DFT results

formula	space group	case	method	result	experimental value
NaMgMn2O4	P-1	-	r2SCAN+U shifted to the HSE06 gap	refractive index at 589 nm (at 51° from a) 1.86; refractive index at 589 nm (at 36° from b) 2.00; refractive index at 589 nm (at 39° from a) 2.07	-
Au1 Ru5 Sc6	No. 71	-	r²SCAN	states at Fermi level with spin-orbit coupling 0.54 per eV per atom	-
FeCo	Fd-3m	-	r²SCAN	site moments (Fe) 2.86 μB; site moments (Co) 2.07 μB	Fe0.5Co0.5 (B2, Pm-3m): ordered moment 3 μB (for Fe, ordered alloy, approximate value, polarised neutron diffraction); FeCo (ordered CsCl type, Pm-3m): ordered moment 1.8 μB (for Co, approximate)
praseodymium oxybromide	No. 129	H interstitial, in the growth limit that most favours this defect	r2SCAN+rVV10 with HSE06 band edges	formation energy with Fermi level at valence band top (charge +1) -1.17 eV; formation energy with Fermi level at valence band top (charge 0) 3.21 eV; formation energy with Fermi level at valence band top (charge -1) 6.15 eV	-